Calculated properties

r²SCAN+rVV10 predicts that Rb4Ag2PbBi (#38) has a theoretical density of 5.20 g/cc, a formation energy ΔEcp relative to the most competing phases of 102 meV atom⁻¹, an E_coh of 2.14 eV/atom and a density of states at the Fermi energy of 0.06 per eV per atom.
r2SCAN meta-GGA gives CeNiAl2 (#63) a theoretical density of 5.51 g/cc, a formation energy ΔEcp relative to the most competing phases of 1 meV atom⁻¹, an E_coh of 4.53 eV/atom and a density of states at the Fermi energy of 0.81 per eV per atom.
r²SCAN+rVV10 predicts that AuI2Br (#92) has a theoretical density of 6.51 g/cc, a formation energy ΔEcp relative to the most competing phases of 14 meV atom⁻¹ and an E_coh of 2.13 eV/atom.
r2SCAN meta-GGA gives TiNbN2 (R-3m) a theoretical density of 6.94 g/cc, a formation energy ΔEcp relative to the most competing phases of 99 meV atom⁻¹, an E_coh of 6.71 eV/atom and a density of states at the Fermi energy of 0.41 per eV per atom.
r2SCAN meta-GGA predicts that KLi4ScS4 (#160) has a theoretical density of 2.05 g/cc, a formation energy ΔEcp relative to the most competing phases of 118 meV atom⁻¹ and an E_coh of 3.90 eV/atom.
r2SCAN meta-GGA gives BaPdH2 (#131) a theoretical density of 6.60 g/cc, a formation energy ΔEcp relative to the most competing phases of 73 meV atom⁻¹, an E_coh of 3.23 eV/atom and a density of states at the Fermi energy of 0.47 per eV per atom.
r²SCAN+rVV10 gives HgIn2S2 (P-3m1) a theoretical density of 5.95 g/cc and a formation energy ΔEcp relative to the most competing phases of 48 meV atom⁻¹.
r2SCAN meta-GGA gives KP3O8 (#147) a theoretical density of 2.91 g/cc, a formation energy ΔEcp relative to the most competing phases of 4 meV atom⁻¹ and an E_coh of 5.04 eV/atom.